First-principles data

Crystal  Space group  Theory  Remark  Net moment [μB/formula unit]
TaFeAs  P-62m  DFT-HSE06  doubtful: it relaxed to a cell whose proportions differ from the given one's by over 8%; another spin order may be lower  2.56
iron(II) selenide  #225  rev-vdW-DF2  not the ground state  2.86
CrCd4In7Sn4As16  #82  r2SCANh  -  3.00
AuSbO  #54  r2SCAN+rVV10  -  0.00
Ag4CrF7  #4  DFT-r2SCAN  the magnetic order is undecided  3.0
CsCl-type MnPd  -  TM  not the ground state  4.43
monocalcium aluminate  #5  DFT-r2SCAN  -  0.00
EuNi2As2  I4/mmm  PW91  other calculations of this phase find no net moment  6.82
MnAuNiIn  #216  revTPSS  another spin order may be lower  4.15
Ni29Al5P5  #47  DFT-r2SCAN  the magnetic order is undecided  1.65
Co5PtPdNi3  Amm2  WC  another spin order may be lower  11.5
Nb2Mo2C3  C2/m  DFT-PBEsol  -  0.00
AsTeO4Br  #2  r2SCAN+rVV10  -  0.00
L12 MnNi3  #221  DFT-r2SCAN  -  5.55
AgScSe2  #160  DFT-r2SCAN  -  0.00
Ni3Ga2GeSi3  P3m1  DFT-r2SCAN  -  0.00